DFT results

Crystal & Space group & Theory & Density-of-states mass of conduction electrons [m_e] & N$_C$ (300 K) [cm⁻³] & gap to the next-higher conduction band [eV] & Effective mass of a hole (m*$_h$) [m_e] & m*$_{DOS}$,h [m_e] & Effective density of states in the valence band at room temperature [cm⁻³] \\
\hline
monoclinic CuAuS$_4$ & P2$_1$/m & r2SCAN & 1.3 & 3.8e+19 & 0.71 & 1.0 & 2.3 & 8.8e+19 \\
orthorhombic Ba$_2$As$_2$S$_5$ & Pca2$_1$ & r²SCAN+rVV10 & 0.70 & 1.5e+19 & 0.00 & 1.2 & 1.7 & 5.7e+19 \\